First-principles data

According to r2SCAN+rVV10, triclinic BiAlBr6 (space group No. 2) has a unit-cell volume (16 atoms) of 520.3 Å³.

At the PBE0 level, kotoite (trimagnesium diborate) shows a unit-cell volume of 204.2 Å³ and a number of formula units Z of 2.

According to r2SCAN+rVV10, NaHgP (space group P63/mmc) has a cell volume V (6 atoms) of 134.0 Å³.

According to DFT (LDA), tetragonal ordered Ge0.9Si0.1 (space group No. 82) has a unit-cell volume of 431.7 Å³ and a number of atoms in the cell of 20.

According to optB86b-vdW, cubic Ta (elemental tantalum) (space group No. 223) has a volume of the conventional unit cell of 147.1 Å³ and a number of atoms in the cell of 8.

At the DFT-PBEsol level, trigonal LuF3 (lutetium(III) fluoride) (space group No. 164) shows a volume of the conventional unit cell (Z = 1) of 55.14 Å³.

According to EAM (force field), orthorhombic MgAgAl (space group No. 63) has a cell volume of 235.9 Å³, a number of atoms in the cell of 12 and a volume per atom of 19.66 Å³.

At the HSEsol level, monoclinic AlAs3Te6 (space group No. 8) shows a cell volume of 558.0 Å³, a number of atoms in the cell of 20 and a volume per atom of 27.90 Å³.

At the r2SCAN+D3(BJ) level, cubic perovskite rubidium tantalate shows a unit cell volume (Z = 1) of 65.12 Å³.

According to DFT-r2SCAN, Hf2SeS2 (space group Immm) has a cell volume (10 atoms) of 207.8 Å³ and a volume per atom of 20.78 Å³.

At the DFT-PBEsol level, orthorhombic In2CuP (space group No. 63) shows a unit cell volume (Z = 4) of 323.4 Å³.

According to r2SCAN+D4, monoclinic C3Cl3N3 (space group No. 15) has a unit-cell volume (36 atoms) of 615.0 Å³.

According to PET-OMAD-S (machine-learned potential), trigonal YGa2N3 (space group No. 164) has a unit cell volume of 66.12 Å³, a number of formula units Z of 1 and a volume per atom of 11.02 Å³.

According to PBE+U, orthorhombic MnTc2VO8 (space group No. 63) has a unit-cell volume (48 atoms) of 524.6 Å³.

At the r2SCAN+U level, monoclinic La3BiFe4O12 (space group No. 6) shows a unit cell volume (20 atoms) of 243.8 Å³.

At the r2SCAN+rVV10 level, C7H4Cu2N6 (space group P212121) shows a cell volume V (76 atoms) of 805.6 Å³.

At the DFT-PBE level, YAl2 (space group Fd-3m) shows a unit cell volume (24 atoms) of 488.2 Å³.

At the DFT-r2SCAN level, orthorhombic CaYZrSb3 (space group No. 44) shows a unit-cell volume of 344.3 Å³, a number of atoms in the cell of 12 and a volume per atom of 28.69 Å³.

According to r2SCAN+U, triclinic Bi5CoFe4O15 (space group No. 1) has a cell volume V of 623.0 Å³ and a number of formula units Z of 2.

At the r2SCAN0 level, hexagonal Gd5Si3 (space group No. 193) shows a cell volume (16 atoms) of 411.5 Å³.

According to MEAM (force field), hexagonal close-packed elemental lithium has a unit-cell volume of 42.52 Å³ and a number of atoms in the cell of 2.

According to r2SCAN+rVV10, monoclinic Bi4Se5 (space group No. 11) has a volume of the unit cell of 531.7 Å³ and a number of atoms in the cell of 18.

At the DFT-r2SCAN level, alpha-lithium boronitride shows a unit cell volume of 111.2 Å³ and a number of atoms in the cell of 12.

According to BLYP, cubic Ag3TlHfS4 (space group No. 215) has a unit cell volume (Z = 1) of 276.3 Å³ and a volume per atom of 30.70 Å³.

At the B3LYP level, cubic EuTiO3 (europium(II) titanate) (space group No. 221) shows a unit cell volume (Z = 1) of 60.65 Å³.

According to r2SCAN+rVV10, tetragonal ScAl2Ge (space group No. 123) has a cell volume V (Z = 1) of 68.64 Å³.

At the GFN1-xTB (tight binding) level, tetragonal ordered InAs0.75Sb0.25 (space group No. 115) shows a unit cell volume (8 atoms) of 237.8 Å³.

According to DFT-PBEsol, orthorhombic ScGe2TaO6 (space group No. 25) has a unit cell volume (10 atoms) of 131.0 Å³ and a volume per atom of 13.10 Å³.

At the r2SCAN+rVV10 level, orthorhombic Mg5Rh6Sb (space group No. 71) shows a volume of the unit cell of 355.7 Å³ and a number of atoms in the cell of 24.

At the PET-OMat-S (machine-learned potential) level, Ag4Cu5 (space group C2/m) shows a volume of the unit cell (Z = 2) of 261.1 Å³.

According to DFT (LDA), tetragonal Cd2Zn3S4Se (space group No. 119) has a cell volume V (20 atoms) of 424.9 Å³ and a volume per atom of 21.24 Å³.

According to PET-OMat-S (machine-learned potential), Ge8S3Se5 (space group C2/m) has a unit cell volume of 696.5 Å³, a number of formula units Z of 2 and a volume per atom of 21.77 Å³.